Simulation summary

rhombohedral ScTi₆Ge₄ (space group R3̄m) by r2SCAN -> DOS(EF) 0.72 per eV per atom
cubic VMoZn₄ (space group F4̄3m) by r2SCAN -> DOS(EF) 0.38 per eV per atom
orthorhombic Th₂Cd₃Pb₃ (space group Pmmm) by r2SCAN -> DOS(EF) 0.55 per eV per atom
monoclinic Mg₂Pd₃Zn₄ (space group C2/m) by r2SCAN -> DOS(EF) 0.27 per eV per atom
tetragonal ScPtCu₂ (space group I4/mmm) by r2SCAN -> DOS(EF) 0.40 per eV per atom
Ta10Ga6B (space group P-31m) by r2SCAN -> DOS(EF) 0.51 per eV per atom
MoCoIr2 (space group Ama2) by r2SCAN -> DOS(EF) 0.52 per eV per atom
orthorhombic HfTiNi (space group Cmcm) by r2SCAN -> DOS(EF) 0.73 per eV per atom
rhombohedral Nb₃C₂ (space group R3̄c) by r2SCAN -> DOS(EF) 0.55 per eV per atom
D022 tantalum trialuminide by r2SCAN -> DOS(EF) 0.16 per eV per atom
triclinic Ni₃Pt₇ (space group P1̄) by r2SCAN -> DOS(EF) 0.97 per eV per atom
monoclinic Mn₄O₇F (space group P2₁) by r2SCAN+U -> DOS(EF) 0.048 per eV per atom
orthorhombic Ca₂Au₃Bi (space group Pmm2) by r2SCAN -> DOS(EF) 0.34 per eV per atom
orthorhombic YAu₂Al₅ (space group Immm) by r2SCAN -> DOS(EF) 0.26 per eV per atom
Co7Ge4 (space group P-6m2) by r2SCAN -> DOS(EF) 0.64 per eV per atom
cubic La₅Fe₃Ga₂ (space group I2₁3) by r2SCAN -> DOS(EF) 0.75 per eV per atom
V3CP (space group Cmcm) by r2SCAN -> DOS(EF) 0.69 per eV per atom
rhombohedral YCu₉Ag₂ (space group R3̄m) by r2SCAN -> DOS(EF) 0.40 per eV per atom
monoclinic Sc₄GaSe₂S (space group P2/m) by r2SCAN -> DOS(EF) 0.41 per eV per atom
FePt6In (space group P4/mmm) by r2SCAN -> DOS(EF) 0.70 per eV per atom
Cu4TeS3 (space group Pmn21) by r2SCAN -> DOS(EF) 0.69 per eV per atom
hexagonal Hf₂Fe₃Sn (space group P6₃/mmc) by r2SCAN -> DOS(EF) 0.50 per eV per atom
trigonal CaMgAu₂Al₂ (space group P3̄m1) by r2SCAN -> DOS(EF) 0.33 per eV per atom
orthorhombic Sr₃Pd₃Zn₈ (space group Immm) by r2SCAN -> DOS(EF) 0.40 per eV per atom